First-principles data

Crystal, Space group, Method, Result
Ca2Mg3Ga2, C2/m, r2SCAN, N_3d(EF) of Ca in states/(eV·Ca atom) 0.57; N_4s(EF) of Ga in states/(eV·Ga atom) 0.038; N_4p(EF) of Ga in states/(eV·Ga atom) 0.67
RhCu2, Cm, r2SCAN, N_4d(EF) of Rh in states/(eV·Rh atom) 0.98; N_3d(EF) of Cu in states/(eV·Cu atom) 0.17